Formula	Symmetry	System	Functional	Refractive index n at 589 nm from the HSE06 band structure	Double refraction at 589 nm calculated from HSE06 hybrid-functional bands
barium zirconium titanium oxide Ba2ZrTiO6	#225	wavelength: 589	HSE06	2.16	0.000